Simulation summary

* Al2 Co1 Fe4 (R-3m): r2SCAN, with independent particles k_film(248 nm) 1.98, film refractive index at 248 nm 1.71
* B2 Mn1 Ta2 (P4/mbm): r2SCAN+rVV10, with independent particles k_film(248 nm) 2.45, film refractive index at 248 nm 2.46